## rhombohedral Bi (space group R-3m)
DFT-HSE06 results
cell volume V (hexagonal axes): 216.7 Å³
number of atoms in the cell: 6

## Co3NbSi5 (space group I-4m2)
DFT-HSE06 results
cell volume V (Z = 2): 238.1 Å³

## Sr3Fe2(SeO3)6 (space group R-3c)
r²SCAN+U results
cell volume V (hexagonal axes): 2655 Å³
number of atoms in the cell: 174
volume per atom: 15.26 Å³

## ditungsten boride (space group I4/mcm)
OFR2 results
cell volume V: 146.4 Å³
number of atoms in the cell: 12
volume per atom: 12.20 Å³

## InB3P2Sb2 (space group P-4m2)
PET-MAD-S 1.6 (machine-learned potential) results
cell volume V (Z = 1): 142.9 Å³

## L10 NiPt (space group P4/mmm)
MEAM (force field) results
cell volume V: 25.99 Å³
number of atoms in the cell: 2

## InMg2Li (space group Pmmn)
DFT-PBE results
cell volume V (Z = 2): 169.9 Å³

## AuLa2 (space group Immm)
MACE-MPA-0 (machine-learned potential) results
cell volume V (6 atoms): 200.7 Å³
volume per atom: 33.44 Å³

## Al2ScYGe2 (space group Pm)
r²SCAN+SOC results
cell volume V (6 atoms): 114.8 Å³
volume per atom: 19.13 Å³

## PtSeO3 (space group C2/m)
r²SCAN+rVV10 results
cell volume V: 291.6 Å³
number of formula units Z: 4

## Fe4LaAs2 (space group P42/mnm)
DFT-r2SCAN results
cell volume V: 228.1 Å³
number of atoms in the cell: 14

## Ni2Sr3O6 (space group I4/mmm)
r²SCAN+U results
cell volume V: 291.1 Å³
number of formula units Z: 2
volume per atom: 13.23 Å³